Computed values

| Compound | Space group | System | Functional | Remark | Result |
|---|---|---|---|---|---|
| V5Ge | Cmmm | at 10 GPa | r2SCAN | without LO-TO splitting | ω$_{max}$(Γ) 357 1/cm |
| ordered ZnSe$_{0.875}$S$_{0.125}$ | F$\bar{4}$3m | at a temperature of 300 K | r2SCAN | - | force from third-order IFCs as % of that from second-order IFCs at classical thermal displacements 21; 4ph percentage of the scattering rate of heat-carrying modes 13 |
| CrMoSe2S2 | P-6m2 | - | Boltzmann equation in r2SCAN+rVV10 | without scattering by spins | r2SCAN Boltzmann-transport lattice thermal conductivity anisotropy (highest/lowest direction) at room temperature 41.55; vdW-corrected r2SCAN phonon thermal conductivity κ$_{ph}$ in the direction of poorest heat conduction at room temperature 1.50 W/m-K; κ$_{l}$,avg (300 K, phonon BTE, r2SCAN) 42.06 W/m-K |
| RhCo$_{3}$Ni$_{2}$Ga$_{6}$ | I4/mmm | ε$_{biax}$ = +3% in the (110) plane | r2SCAN | - | volume per atom 12.5 Å^3/atom |
| W(110) coating on Zr-terminated SrZrO$_{3}$(101) | - | - | r2SCAN+rVV10 | this method failed a lab check: a work of adhesion's change between two substrates | ideal work of separation (W$_{sep}$) 1.94 J/m²; metal–substrate work of adhesion W$_{a}$ (not exceeding 2σ_metal) 1.94 J/m²; contact angle (CA) 120 ° |
| Pd$_{3}$Si | C2/m | - | r2SCAN | metallic, and in good metals electrons carry most of the heat | Wiedemann–Franz estimate of the electron thermal conductivity in PBEsol at room temperature 31 W/m-K; B/G 3.23; compressional wave velocity 4.81 km/s; transverse sound velocity 2.25 km/s; average acoustic velocity 2.54 km/s; θ$_{Debye}$ 310 K; κ$_{ph}$,min 0.87 W/m-K |
| Sr$_{7}$Zr(BO$_{3}$)$_{6}$ | R$\bar{3}$ | electron carriers | r2SCAN+SOC | - | S (600 K, doping 1e+18 cm⁻³) -658 uV/K; S (600 K, doping 1e+19 cm⁻³) -460 uV/K; S (600 K, doping 1e+20 cm⁻³) -265 uV/K; S (600 K, doping 1e+21 cm⁻³) -83 uV/K |
| C2/c BiVO$_{4}$(010) grown on Fd$\bar{3}$m Y$_{2}$Ti$_{2}$O$_{7}$(100) | - | - | r2SCAN+rVV10 with HSE06 band edges | - | valence band offset E$_{v}$(BiVO$_{4}$) − E$_{v}$(Y$_{2}$Ti$_{2}$O$_{7}$) 1.44 eV; conduction band offset E$_{c}$(BiVO$_{4}$) − E$_{c}$(Y$_{2}$Ti$_{2}$O$_{7}$) 0.0809 eV |
| V$_{2}$MnNiIr$_{2}$Al$_{2}$ | P$\bar{4}$m2 | - | r2SCAN | - | real part of the relative permittivity at 633 nm 4.6; Im(ε) at 633 nm 20 |
| KHBr | C2/m | - | r2SCAN+rVV10 | - | unsigned quadrupole coupling constant (QCC) of H 0.212 MHz; highest H NQR frequency 0.161 MHz; principal component of the electric field gradient at the bromine site -0.63 ×10²¹ V/m²; Br-site field-gradient asymmetry parameter 0.05; unsigned quadrupole coupling constant (QCC) of Br 4.67 MHz; highest Br NQR frequency 2.33 MHz |
| KAuBr$_{2}$ | R$\bar{3}$m | - | r2SCAN+rVV10 | - | average Bader charge of K 0.85 e; average Bader charge of Au 0.18 e; average Bader charge of Br -0.52 e |
| Ga$_{2}$AlB$_{3}$N$_{2}$As$_{4}$ | Cm | - | r2SCAN | - | volume per atom 14.6 Å^3/atom |
| CaBiO(CO$_{3}$)F | Pcca | - | r2SCAN | - | electron DOS effective mass 0.92 m_e; effective density of states in the conduction band at room temperature 2.2e+19 cm⁻³; gap to the next-higher conduction band 0.38 eV; valence-band hole effective mass 9.8 m_e; DOS effective mass m*$_{DOS}$ (holes) 8.1 m_e; N$_{v}$ at room temperature 5.8e+20 cm⁻³ |
| Ni6Ga2N | P4/mmm | - | r2SCAN | - | maximum ρλ over the transport axes 21.2 ×10⁻¹⁶ Ω m²; degree of spin polarization of the current 2 % |
| ordered HgS$_{0.25}$Se$_{0.25}$Te$_{0.5}$ | I$\bar{4}$2m | [110] axis strained uniaxially by -1.2% | r2SCAN | - | strain energy E$_{s}$ 0.558 meV/atom; uniaxial stress (+ tensile, − compressive) -0.479 GPa |
| YScO$_{2}$(O$_{2}$) | Cm | - | r2SCAN | - | relative change in cell parameter a (%) for a relative volume change of 1% 0.29; per cent change in b-axis length for a unit-cell volume change of 1 per cent 0.32; percentage change in lattice constant c for a volume change of 1% 0.38 |